Formula  Symmetry  System  Method  Remark  Result
Ag2BeSiSe4  I-4  holes  r²SCAN with spin–orbit coupling  -  peak relaxation-time-normalized power factor at 300 K 30 ×10¹⁰ W/(m K² s); peak relaxation-time-normalized power factor at 600 K 51 ×10¹⁰ W/(m K² s); peak relaxation-time-normalized power factor at 900 K 58 ×10¹⁰ W/(m K² s)
TlHg₅Cl₁₁  C2/m, monoclinic  positive charge carriers (holes)  r²SCAN with spin–orbit coupling  -  peak relaxation-time-normalized power factor at 300 K 14 ×10¹⁰ W/(m K² s); peak relaxation-time-normalized power factor at 600 K 18 ×10¹⁰ W/(m K² s); peak relaxation-time-normalized power factor at 900 K 20 ×10¹⁰ W/(m K² s)
barite-type RbClO₄  -  positive charge carriers (holes)  r²SCAN with spin–orbit coupling  The holes are so heavy that they may hop rather than move in bands, which the calculation assumes  peak relaxation-time-normalized power factor at 300 K 6.1 ×10¹⁰ W/(m K² s); peak relaxation-time-normalized power factor at 900 K 5.1 ×10¹⁰ W/(m K² s)
Sr₂Al₂O₅  Ima2, orthorhombic  positive charge carriers (holes)  r²SCAN with spin–orbit coupling  -  peak relaxation-time-normalized power factor at 300 K 7.9 ×10¹⁰ W/(m K² s); peak relaxation-time-normalized power factor at 600 K 15 ×10¹⁰ W/(m K² s); peak relaxation-time-normalized power factor at 900 K 24 ×10¹⁰ W/(m K² s)
Zn₃BeO₄  Pmn2₁, orthorhombic  n-type carriers  HSE06 with spin–orbit coupling  -  peak relaxation-time-normalized power factor at 300 K 2.3 ×10¹⁰ W/(m K² s); peak relaxation-time-normalized power factor at 600 K 6.5 ×10¹⁰ W/(m K² s); peak relaxation-time-normalized power factor at 900 K 12 ×10¹⁰ W/(m K² s)
CdGaSbTe  R3m  holes  HSE06 with spin–orbit coupling  -  peak relaxation-time-normalized power factor at 300 K 3.8 ×10¹⁰ W/(m K² s); peak relaxation-time-normalized power factor at 600 K 13 ×10¹⁰ W/(m K² s); peak relaxation-time-normalized power factor at 900 K 25 ×10¹⁰ W/(m K² s)
AgCuIn₂Te₂Se₂  C2, monoclinic  n-type carriers  r²SCAN with spin–orbit coupling  The undoped crystal's own electrons and holes change the coefficient by 10 μV/K or more up to 10¹⁸ per cm³ at 600 K and up to 10¹⁹ at 900 K, and the second set's often at heavier doping and lower temperature too. Those values hang on the gap, and on giving electrons and holes the same relaxation time. r2SCAN usually makes a gap too narrow. HSE06 gives these bands a gap of 0.65 eV  max. power factor/τ (Seebeck magnitude ≥ 100 μV/K, T = 600 K) 2.1 ×10¹⁰ W/(m K² s); max. power factor/τ (Seebeck magnitude ≥ 100 μV/K, T = 900 K) 5.2 ×10¹⁰ W/(m K² s)
YSc3O6  Ia-3  holes  HSE06 with spin–orbit coupling  -  peak relaxation-time-normalized power factor at 300 K 18 ×10¹⁰ W/(m K² s); peak relaxation-time-normalized power factor at 600 K 29 ×10¹⁰ W/(m K² s); peak relaxation-time-normalized power factor at 900 K 33 ×10¹⁰ W/(m K² s)
MgGaAlSe₄  I-4, tetragonal  n-type carriers  r²SCAN with spin–orbit coupling  -  peak relaxation-time-normalized power factor at 300 K 5.8 ×10¹⁰ W/(m K² s); peak relaxation-time-normalized power factor at 600 K 19 ×10¹⁰ W/(m K² s); peak relaxation-time-normalized power factor at 900 K 34 ×10¹⁰ W/(m K² s)
Sc₃AlO₆  R-3, rhombohedral  positive charge carriers (holes)  HSE06 with spin–orbit coupling  -  peak relaxation-time-normalized power factor at 300 K 24 ×10¹⁰ W/(m K² s); peak relaxation-time-normalized power factor at 600 K 29 ×10¹⁰ W/(m K² s); peak relaxation-time-normalized power factor at 900 K 31 ×10¹⁰ W/(m K² s)
Ag2CdI4  I-42m  electrons  r²SCAN with spin–orbit coupling  -  peak relaxation-time-normalized power factor at 300 K 2.0 ×10¹⁰ W/(m K² s); peak relaxation-time-normalized power factor at 600 K 5.5 ×10¹⁰ W/(m K² s); peak relaxation-time-normalized power factor at 900 K 9.7 ×10¹⁰ W/(m K² s)
KTlO  C2/m, monoclinic  positive charge carriers (holes)  r²SCAN with spin–orbit coupling  -  peak relaxation-time-normalized power factor at 300 K 12 ×10¹⁰ W/(m K² s); peak relaxation-time-normalized power factor at 600 K 30 ×10¹⁰ W/(m K² s); peak relaxation-time-normalized power factor at 900 K 40 ×10¹⁰ W/(m K² s)
ZnC₈O₄F₄·4H₂O  P-1, triclinic  n-type carriers  HSE06 with spin–orbit coupling  The electrons are so heavy that they may hop rather than move in bands, which the calculation assumes  peak relaxation-time-normalized power factor at 300 K 4.4 ×10¹⁰ W/(m K² s); peak relaxation-time-normalized power factor at 600 K 3.4 ×10¹⁰ W/(m K² s); peak relaxation-time-normalized power factor at 900 K 2.5 ×10¹⁰ W/(m K² s)
KY₂CuS₄  Cmcm, orthorhombic  n-type carriers  r²SCAN with spin–orbit coupling  -  peak relaxation-time-normalized power factor at 300 K 6.1 ×10¹⁰ W/(m K² s); peak relaxation-time-normalized power factor at 600 K 16 ×10¹⁰ W/(m K² s); peak relaxation-time-normalized power factor at 900 K 26 ×10¹⁰ W/(m K² s)
Ge5Si11  P1  holes  HSE06 with spin–orbit coupling  -  peak relaxation-time-normalized power factor at 300 K 12 ×10¹⁰ W/(m K² s); peak relaxation-time-normalized power factor at 600 K 34 ×10¹⁰ W/(m K² s); peak relaxation-time-normalized power factor at 900 K 56 ×10¹⁰ W/(m K² s)
HgCd₂Te₃  Cmc2₁, orthorhombic  n-type carriers  r²SCAN with spin–orbit coupling  The undoped crystal's own electrons and holes change the coefficient by 10 μV/K or more up to 10¹⁸ per cm³ at 900 K, and the second set's often at heavier doping and lower temperature too. Those values hang on the gap, and on giving electrons and holes the same relaxation time. r2SCAN usually makes a gap too narrow. HSE06 gives these bands a gap of 0.76 eV  peak relaxation-time-normalized power factor at 300 K 0.85 ×10¹⁰ W/(m K² s); peak relaxation-time-normalized power factor at 600 K 2.4 ×10¹⁰ W/(m K² s); peak relaxation-time-normalized power factor at 900 K 4.4 ×10¹⁰ W/(m K² s)
ZnBeS₂  I-42d, tetragonal  positive charge carriers (holes)  HSE06 with spin–orbit coupling  -  max. power factor/τ (Seebeck magnitude ≥ 100 μV/K, T = 300 K) 16 ×10¹⁰ W/(m K² s)
Be₂Si₂AsP₃  C2, monoclinic  positive charge carriers (holes)  HSE06 with spin–orbit coupling  -  peak relaxation-time-normalized power factor at 300 K 14 ×10¹⁰ W/(m K² s); peak relaxation-time-normalized power factor at 600 K 45 ×10¹⁰ W/(m K² s); peak relaxation-time-normalized power factor at 900 K 81 ×10¹⁰ W/(m K² s)
Zn₃BeTe₄  I-42m, tetragonal  n-type carriers  r²SCAN with spin–orbit coupling  -  max. power factor/τ (Seebeck magnitude ≥ 100 μV/K, T = 300 K) 18 ×10¹⁰ W/(m K² s)
GeNb₂O₆  C2/c, monoclinic  n-type carriers  HSE06 with spin–orbit coupling  -  peak relaxation-time-normalized power factor at 300 K 15 ×10¹⁰ W/(m K² s); peak relaxation-time-normalized power factor at 600 K 22 ×10¹⁰ W/(m K² s); peak relaxation-time-normalized power factor at 900 K 27 ×10¹⁰ W/(m K² s)
zircon-type CeSiO₄  -  positive charge carriers (holes)  r²SCAN with spin–orbit coupling  -  peak relaxation-time-normalized power factor at 300 K 34 ×10¹⁰ W/(m K² s); peak relaxation-time-normalized power factor at 600 K 61 ×10¹⁰ W/(m K² s); peak relaxation-time-normalized power factor at 900 K 77 ×10¹⁰ W/(m K² s)
wolframite-type MgWO4  P2/c  electrons  HSE06 with spin–orbit coupling  -  peak relaxation-time-normalized power factor at 300 K 6.8 ×10¹⁰ W/(m K² s); peak relaxation-time-normalized power factor at 600 K 17 ×10¹⁰ W/(m K² s); peak relaxation-time-normalized power factor at 900 K 21 ×10¹⁰ W/(m K² s)
Sr₃MgTa₂O₉  P-3m1, trigonal  n-type carriers  HSE06 with spin–orbit coupling  -  max. power factor/τ (Seebeck magnitude ≥ 100 μV/K, T = 300 K) 3.8 ×10¹⁰ W/(m K² s)
CdGeAsP  I2₁2₁2₁, orthorhombic  n-type carriers  r²SCAN with spin–orbit coupling  The undoped crystal's own electrons and holes change the coefficient by 10 μV/K or more up to 10¹⁸ per cm³ at 900 K, and the second set's often at heavier doping and lower temperature too. Those values hang on the gap, and on giving electrons and holes the same relaxation time. r2SCAN usually makes a gap too narrow. HSE06 gives these bands a gap of 1.07 eV  max. power factor/τ (Seebeck magnitude ≥ 100 μV/K, T = 300 K) 0.92 ×10¹⁰ W/(m K² s)